Simulation summary

r²SCAN+rVV10 predicts that CsKAgSb (space group Pbcm) has a magnetic moment of 0.00 Bohr magnetons per atom.
r²SCAN+rVV10 gives KMgI3 (space group P63/m) a magnetic moment of 0.00 Bohr magnetons per atom.
r²SCAN+U gives CsBaCrF6 (space group P3m1) (remark: the magnetic order is undecided) a magnetic moment of 0.33 Bohr magnetons per atom.
GGA-PBE gives Cs2NaYH6 (space group Fm-3m) a magnetic moment of 0.00 Bohr magnetons per atom.
r²SCAN gives Ag2HgO2 (space group P43212) a magnetic moment of 0.00 Bohr magnetons per atom.
r²SCAN gives LaVO2N (space group P212121) a magnetic moment of 0.00 Bohr magnetons per atom.
r²SCAN gives Cs2MgBr4 (space group Fd-3m) a magnetic moment of 0.00 Bohr magnetons per atom.
r²SCAN gives AuGeTe2 (space group R-3m) a magnetic moment of 0.00 Bohr magnetons per atom.
r²SCAN predicts that TaMnGe (space group Pnma) has a magnetic moment of 0.72 Bohr magnetons per atom.
r²SCAN predicts that Sc2Sn (space group Pnma) (remark: the magnetic order is undecided) has a magnetic moment of 0.05 Bohr magnetons per atom.
r²SCAN gives Ag2CoO2 (space group P-3m1) a magnetic moment of 0.03 Bohr magnetons per atom.
rev-vdW-DF2 gives WReP (space group F-43m) a magnetic moment of 0.00 Bohr magnetons per atom.
r²SCAN predicts that Sr2MnAlAsO3 (space group P4/nmm) has a magnetic moment of 0.46 Bohr magnetons per atom.
r²SCAN+rVV10 predicts that Tl2Ag2ICl3 (space group Fmm2) has a magnetic moment of 0.00 Bohr magnetons per atom.
r²SCAN predicts that Cu2CdGa2Te5 (space group C2) has a magnetic moment of 0.00 Bohr magnetons per atom.
r²SCAN+rVV10 predicts that V2WI12 (space group P-31m) has a magnetic moment of 0.00 Bohr magnetons per atom.